{"formula": "LaAgOTe", "sg": "P4/nmm", "xc": "r²SCAN with the gap of HSE06, with independent particles", "maximum refractive index over all polarization directions at a wavelength of 633 nm": 2.98}